Simulation summary

crystal  space group  method  unit cell volume (12 atoms) [Å³]
SnCoGe  F-43m  r2SCAN  204.4